DFT results

Calculations on Hf2Ni2Sn in P42/mnm with DFT-r2SCAN yield an ε′(633 nm) of 4.9 and an imaginary permittivity ε″ at 633 nm of 26.
Calculations on tetragonal La<sub>2</sub>Rh<sub>2</sub>Ag in P4/mbm with DFT-r2SCAN yield an ε′(633 nm) of -0.57 and an imaginary permittivity ε″ at 633 nm of 25.